germanium (P4<sub>3</sub>2<sub>1</sub>2); MACE-MPA-0 (machine-learned potential); volume of the unit cell: 263.4 Å³; number of atoms in the cell: 12
AuMgRbS<sub>2</sub> (Cmme); vdW-DF-C09; volume of the unit cell: 489.7 Å³; number of formula units Z: 4
CdBa<sub>2</sub>B<sub>6</sub>O<sub>12</sub> (R-3); DFT (r2SCAN); volume of the unit cell (hexagonal axes, Z = 3): 766.7 Å³
SnBaSeS<sub>2</sub> (Pnma); HSE06+D3; volume of the unit cell (Z = 4): 485.2 Å³; volume per atom: 24.26 Å³
Na3MnCl5 (I4/mcm); DFT (r2SCAN); volume of the unit cell: 853.8 Å³; number of formula units Z: 4
Pt<sub>9</sub>Mg<sub>2</sub>Sb (P4/mmm); DFT (r2SCAN); volume of the unit cell (12 atoms): 187.3 Å³; volume per atom: 15.61 Å³
Ru<sub>3</sub>TaTi<sub>2</sub> (P4/mmm); PET-OMat-S (machine-learned potential); volume of the unit cell: 90.36 Å³; number of atoms in the cell: 6
yttrium pyrogermanate (C2/m); DFT-LDA; volume of the unit cell (Z = 2): 295.7 Å³
Al<sub>2</sub>CsCl<sub>7</sub> (C2); r2SCAN+rVV10; volume of the unit cell: 564.8 Å³; number of atoms in the cell: 20; volume per atom: 28.24 Å³
SnPd<sub>2</sub>Ag (P4mm); DFT (r2SCAN); volume of the unit cell (Z = 1): 69.66 Å³
NiRaS<sub>2</sub> (Cmcm); r2SCAN+rVV10; volume of the unit cell (16 atoms): 398.9 Å³
Sc3In3HfSe8 (R-3m); BEEF-vdW; volume of the unit cell (hexagonal axes): 1255 Å³; number of formula units Z: 3